Calculated properties

| compound | space group | theory | remark | result |
|---|---|---|---|---|
| orthorhombic Al2CsI5Cl2 | Fdd2 | PBE | - | cell volume V (80 atoms) 6785 Å³ |
| trigonal In2NSb | P3m1 | CHGNet 0.3.0 (machine-learned potential) | doubtful: it relaxed to a cell whose proportions differ from the given one's by over 8% | cell volume V (Z = 1) 92.11 Å³ |
| rhombohedral Al5In2N4As3 | R3m | PBEsol | - | cell volume V (hexagonal axes) 659.0 Å³; number of atoms in the cell 42 |
| NaFe3V3O12 | P1 | r²SCAN+U | - | cell volume V 486.4 Å³; number of formula units Z 2 |